First-principles data

Crystal; Method; Shortest nearest-neighbor distance across the interface [Å]
spinel ZnCr2O4 (111)/trigonal GeO2 (10-10); r²SCAN+rVV10; 1.80